Within DFT-r2SCAN, HfZrAs (Pnnm) is found to have a net magnetic moment of 0.00 μB/formula unit.

Gd<sub>3</sub>C (Immm, no. 71) was studied in DFT-HSE06 (remark: another spin order may be lower), where its net magnetic moment equals 23.73 μB/formula unit.

Within DFT-r2SCAN, Gd<sub>2</sub>CuO<sub>4</sub> (Cmce, no. 64) is found to have a net magnetic moment of 0.00 μB/formula unit.

Within DFT-HSE06, Ge2O3 (R-3c) is found to have a net magnetic moment of 0.00 μB/formula unit.

Within r²SCAN+rVV10, CaCdSi (Pnma) is found to have a net magnetic moment of 0.00 μB/formula unit.

Within DFT-HSE06, LiCa<sub>2</sub>Ga (Fm-3m, no. 225) is found to have a net magnetic moment of 0.00 μB/formula unit.

Co<sub>2</sub>Al (P-3m1, no. 164) was studied in r²SCAN+rVV10, where its net magnetic moment equals 2.88 μB/formula unit.

Within r²SCAN+rVV10, CsPbSb (Imm2, no. 44) is found to have a net magnetic moment of 0.00 μB/formula unit.

Within DFT-r2SCAN, Ge<sub>3</sub>Te<sub>4</sub> (R-3m, no. 166) is found to have a net magnetic moment of 0.00 μB/formula unit.

Cu<sub>2</sub>InGaS<sub>4</sub> (I-4, no. 82) was studied in DFT-r2SCAN, where its net magnetic moment equals 0.00 μB/formula unit.

Within PBEsol+SOC, GdGaAl3 (I4mm) (remark: other calculations of this phase find no net moment) is found to have a net magnetic moment of 6.85 μB/formula unit.

FrScS<sub>2</sub> (I-42d, no. 122) was studied in DFT-r2SCAN, where its net magnetic moment equals 0.00 μB/formula unit.

Within r²SCAN+rVV10, NbAg<sub>3</sub>Po<sub>4</sub> (P-43m, no. 215) is found to have a net magnetic moment of 0.00 μB/formula unit.

ZnZrF6 (R-3) was studied in r²SCAN+U, where its net magnetic moment equals 0.00 μB/formula unit.

AgCo<sub>4</sub>Sn (F-43m, no. 216) was studied in DFT-HSE06 (remark: another spin order may be lower), where its net magnetic moment equals 8.09 μB/formula unit.

Fe<sub>3</sub>Se<sub>4</sub> (C2/m, no. 12) was studied in DFT-r2SCAN (remark: other calculations of this phase find no net moment), where its net magnetic moment equals 4.33 μB/formula unit.